Calculated properties

Calculations on WFeIr2 [Pmmm] with r²SCAN yield a partial DOS of W 5d states at EF per eV and W atom of 0.50, a partial DOS of Fe 3d states at EF per eV and Fe atom of 0.72 and a partial DOS of Ir 5d states at EF per eV and Ir atom of 0.43.
With r2SCAN+rVV10, we obtain for CsCl-type PbTe a partial DOS of Pb 6s states at EF per eV and Pb atom of 0.036, a partial DOS of Pb 6p states at EF per eV and Pb atom of 0.25, a partial DOS of Te 5s states at EF per eV and Te atom of 0.003 and a partial DOS of Te 5p states at EF per eV and Te atom of 0.86.
With r2SCAN+U, we obtain for Fe7MnCaSr7O24 [R3m, #160] a partial DOS of Sr 4d states at EF per eV and Sr atom of 0.003, a partial DOS of Ca 3d states at EF per eV and Ca atom of 0.002, a partial DOS of Mn 3d states at EF per eV and Mn atom of 0.056, a partial DOS of Fe 3d states at EF per eV and Fe atom of 0.10 and a partial DOS of O 2p states at EF per eV and O atom of 0.15.
Calculations on ZnAuSrBa [F-43m, #216] with r²SCAN yield a partial DOS of Ba 5d states at EF per eV and Ba atom of 1.02, a partial DOS of Sr 4d states at EF per eV and Sr atom of 1.00, a partial DOS of Au 5d states at EF per eV and Au atom of 0.078 and a partial DOS of Zn 3d states at EF per eV and Zn atom of 0.006.
With r²SCAN, we obtain for V5Si2P [I4/mcm, #140] a partial DOS of V 3d states at EF per eV and V atom of 1.07, a partial DOS of Si 3p states at EF per eV and Si atom of 0.086 and a partial DOS of P 3p states at EF per eV and P atom of 0.078.
Calculations on MgMoRh6 [P4/mmm] with r²SCAN yield a partial DOS of Mo 4d states at EF per eV and Mo atom of 1.01 and a partial DOS of Rh 4d states at EF per eV and Rh atom of 0.99.
With r2SCAN+rVV10, we obtain for PaInTl2Te4 [P2/m, #10] a partial DOS of Te 5s states at EF per eV and Te atom of 0.009 and a partial DOS of Te 5p states at EF per eV and Te atom of 0.16.
With r²SCAN, we obtain for Sn2NiSc [Cmcm, #63] a partial DOS of Sc 3d states at EF per eV and Sc atom of 0.83, a partial DOS of Ni 3d states at EF per eV and Ni atom of 0.35, a partial DOS of Sn 5s states at EF per eV and Sn atom of 0.017 and a partial DOS of Sn 5p states at EF per eV and Sn atom of 0.18.
Calculations on Tl3Th2PuTe6 [C2/m] with r2SCAN+rVV10 yield a partial DOS of Tl 6s states at EF per eV and Tl atom of 0.006, a partial DOS of Tl 6p states at EF per eV and Tl atom of 0.066, a partial DOS of Th 6d states at EF per eV and Th atom of 1.01, a partial DOS of Th 5f states at EF per eV and Th atom of 0.41, a partial DOS of Pu 6d states at EF per eV and Pu atom of 0.59 and a partial DOS of Pu 5f states at EF per eV and Pu atom of 0.78.
With r²SCAN, we obtain for ZrPt2Cu2 [C2/m] a partial DOS of Zr 4d states at EF per eV and Zr atom of 0.73, a partial DOS of Pt 5d states at EF per eV and Pt atom of 0.29 and a partial DOS of Cu 3d states at EF per eV and Cu atom of 0.10.
Calculations on Au4PdMn [C2/m, #12] with r²SCAN yield a partial DOS of Mn 3d states at EF per eV and Mn atom of 0.24, a partial DOS of Pd 4d states at EF per eV and Pd atom of 0.27 and a partial DOS of Au 5d states at EF per eV and Au atom of 0.075.
With r²SCAN, we obtain for Bi3Rh4MgLa2 [P-4m2, #115] a partial DOS of La 5d states at EF per eV and La atom of 0.68, a partial DOS of La 4f states at EF per eV and La atom of 0.084, a partial DOS of Rh 4d states at EF per eV and Rh atom of 0.54, a partial DOS of Bi 6s states at EF per eV and Bi atom of 0.023 and a partial DOS of Bi 6p states at EF per eV and Bi atom of 0.30.
With r²SCAN, we obtain for Ga2Ba3Ge4 [C2/m, #12] a partial DOS of Ba 5d states at EF per eV and Ba atom of 0.65, a partial DOS of Ga 4s states at EF per eV and Ga atom of 0.044, a partial DOS of Ga 4p states at EF per eV and Ga atom of 0.42, a partial DOS of Ge 4s states at EF per eV and Ge atom of 0.033 and a partial DOS of Ge 4p states at EF per eV and Ge atom of 0.26.
With r²SCAN, we obtain for Sc3Zr3In2 [Pmmm] a partial DOS of Sc 3d states at EF per eV and Sc atom of 0.69, a partial DOS of Zr 4d states at EF per eV and Zr atom of 0.95, a partial DOS of In 5s states at EF per eV and In atom of 0.008 and a partial DOS of In 5p states at EF per eV and In atom of 0.16.
With r²SCAN, we obtain for ScIrAl [Pnma] a partial DOS of Sc 3d states at EF per eV and Sc atom of 0.63, a partial DOS of Ir 5d states at EF per eV and Ir atom of 0.31 and a partial DOS of Al 3p states at EF per eV and Al atom of 0.46.
With r²SCAN, we obtain for Cu3IrCa2Ge4 [P-4m2, #115] a partial DOS of Ca 3d states at EF per eV and Ca atom of 0.31, a partial DOS of Ir 5d states at EF per eV and Ir atom of 0.60, a partial DOS of Cu 3d states at EF per eV and Cu atom of 0.11, a partial DOS of Ge 4s states at EF per eV and Ge atom of 0.051 and a partial DOS of Ge 4p states at EF per eV and Ge atom of 0.36.
Calculations on La2CCl [R-3m, #166] with r²SCAN yield a partial DOS of La 5d states at EF per eV and La atom of 0.70, a partial DOS of La 4f states at EF per eV and La atom of 0.067, a partial DOS of C 2p states at EF per eV and C atom of 0.045 and a partial DOS of Cl 3p states at EF per eV and Cl atom of 0.028.
With r²SCAN, we obtain for AlZnMg2 [Amm2, #38] a partial DOS of Zn 3d states at EF per eV and Zn atom of 0.008 and a partial DOS of Al 3p states at EF per eV and Al atom of 0.44.
Calculations on MoTa2B6 [P6/mmm, #191] with r²SCAN yield a partial DOS of Ta 5d states at EF per eV and Ta atom of 0.49, a partial DOS of Mo 4d states at EF per eV and Mo atom of 1.11 and a partial DOS of B 2p states at EF per eV and B atom of 0.10.
Calculations on SnAu4Ge2 [C2/m, #12] with r²SCAN yield a partial DOS of Au 5d states at EF per eV and Au atom of 0.096, a partial DOS of Sn 5s states at EF per eV and Sn atom of 0.095, a partial DOS of Sn 5p states at EF per eV and Sn atom of 0.41, a partial DOS of Ge 4s states at EF per eV and Ge atom of 0.064 and a partial DOS of Ge 4p states at EF per eV and Ge atom of 0.50.
With r²SCAN, we obtain for CuNi [P-6m2, #187] a partial DOS of Ni 3d states at EF per eV and Ni atom of 0.86 and a partial DOS of Cu 3d states at EF per eV and Cu atom of 0.11.
With r²SCAN, we obtain for IrRhMg2 [Fm-3m, #225] a partial DOS of Rh 4d states at EF per eV and Rh atom of 0.79 and a partial DOS of Ir 5d states at EF per eV and Ir atom of 0.80.
Calculations on BiZnTi6 [P-6m2, #187] with r²SCAN yield a partial DOS of Ti 3d states at EF per eV and Ti atom of 0.65, a partial DOS of Zn 3d states at EF per eV and Zn atom of 0.010, a partial DOS of Bi 6s states at EF per eV and Bi atom of 0.006 and a partial DOS of Bi 6p states at EF per eV and Bi atom of 0.13.
With r²SCAN, we obtain for Y3AgAl8 [R3m] a partial DOS of Y 4d states at EF per eV and Y atom of 0.90, a partial DOS of Ag 4d states at EF per eV and Ag atom of 0.079 and a partial DOS of Al 3p states at EF per eV and Al atom of 0.29.
With r²SCAN, we obtain for Cu6La2P3 [P-62m, #189] a partial DOS of La 5d states at EF per eV and La atom of 0.97, a partial DOS of La 4f states at EF per eV and La atom of 0.10, a partial DOS of Cu 3d states at EF per eV and Cu atom of 0.11 and a partial DOS of P 3p states at EF per eV and P atom of 0.24.
With r²SCAN, we obtain for InAuCuY [F-43m, #216] a partial DOS of Y 4d states at EF per eV and Y atom of 0.65, a partial DOS of Cu 3d states at EF per eV and Cu atom of 0.092, a partial DOS of Au 5d states at EF per eV and Au atom of 0.070, a partial DOS of In 5s states at EF per eV and In atom of 0.023 and a partial DOS of In 5p states at EF per eV and In atom of 0.36.
With r²SCAN, we obtain for Ga2Y3Ge3 [I4cm, #108] a partial DOS of Y 4d states at EF per eV and Y atom of 0.44, a partial DOS of Ga 4s states at EF per eV and Ga atom of 0.068, a partial DOS of Ga 4p states at EF per eV and Ga atom of 0.21, a partial DOS of Ge 4s states at EF per eV and Ge atom of 0.022 and a partial DOS of Ge 4p states at EF per eV and Ge atom of 0.41.
With r²SCAN, we obtain for Zn2BaF7 [P2_1/c, #14] a partial DOS of Ba 5d states at EF per eV and Ba atom of 0.018, a partial DOS of Zn 3d states at EF per eV and Zn atom of 0.66 and a partial DOS of F 2p states at EF per eV and F atom of 0.42.
With r²SCAN, we obtain for BaIr2Ga2 [I4/mmm] a partial DOS of Ba 5d states at EF per eV and Ba atom of 0.20, a partial DOS of Ir 5d states at EF per eV and Ir atom of 0.15, a partial DOS of Ga 4s states at EF per eV and Ga atom of 0.037 and a partial DOS of Ga 4p states at EF per eV and Ga atom of 0.21.
Calculations on Ga7Ca2Ge [P-4m2, #115] with r²SCAN yield a partial DOS of Ca 3d states at EF per eV and Ca atom of 0.13, a partial DOS of Ga 4s states at EF per eV and Ga atom of 0.045, a partial DOS of Ga 4p states at EF per eV and Ga atom of 0.17, a partial DOS of Ge 4s states at EF per eV and Ge atom of 0.077 and a partial DOS of Ge 4p states at EF per eV and Ge atom of 0.19.
Calculations on Pd3RhB2 [Pm, #6] with r²SCAN yield a partial DOS of Rh 4d states at EF per eV and Rh atom of 0.40, a partial DOS of Pd 4d states at EF per eV and Pd atom of 0.16 and a partial DOS of B 2p states at EF per eV and B atom of 0.15.
With r²SCAN, we obtain for Cu2YbGe2 [I4/mmm, #139] a partial DOS of Yb 5d states at EF per eV and Yb atom of 0.29, a partial DOS of Yb 4f states at EF per eV and Yb atom of 1.12, a partial DOS of Cu 3d states at EF per eV and Cu atom of 0.11, a partial DOS of Ge 4s states at EF per eV and Ge atom of 0.036 and a partial DOS of Ge 4p states at EF per eV and Ge atom of 0.30.